Calculated properties

According to r2SCAN+SOC, orthorhombic Bi₂SSr₄ (Cmce, no. 64) (remark: The undoped crystal's own electrons and holes change the coefficient by 10 μV/K or more up to 10¹⁸ per cm³ at 900 K, and the second set's often at heavier doping and lower temperature too. Those values hang on the gap, and on giving electrons and holes the same relaxation time. r2SCAN usually makes a gap too narrow. HSE06 gives these bands a gap of 0.62 eV) has an intrinsic electrical conductivity divided by the relaxation time at 600 K of 0.0040 ×10¹⁸ per Ω m s and an intrinsic electrical conductivity divided by the relaxation time at 900 K of 0.061 ×10¹⁸ per Ω m s.
According to r2SCAN, VFe3Si2 (P-3m1) has a C11 of 430 GPa, a C12 of 142 GPa, a C13 of 138 GPa, a C33 of 450 GPa, a C44 of 137 GPa and a C14 of 9.2 GPa.
According to r2SCAN, the 99Ru Mössbauer spectrum of Li3Ni2RuO6 (C2/m) has an isomer shift at Ru nuclei with respect to a metallic Ru absorber of 0.03 mm/s, a Mössbauer quadrupole coupling of ruthenium of -0.12 mm/s, a principal EFG component Vzz at the Ru site of -1.51 ×10²¹ V/m² and a (Vxx − Vyy)/Vzz at the Ru site of 0.68.
At the r2SCAN level, orthorhombic CoRhRuTa (Pmmm, no. 47) shows a C44 of 178 GPa, a C55 of 162 GPa and a C66 of 170 GPa.